Computed values

Compound; Space group; Functional; Result
B6N5As; Cm; LDA; "volume of the conventional unit cell 270.6 Å³; number of atoms in the cell 24"
NbNiCuAl; F4̄3m, #216; mBEEF; "unit cell volume 213.2 Å³; number of atoms in the cell 16; volume per atom 13.33 Å³"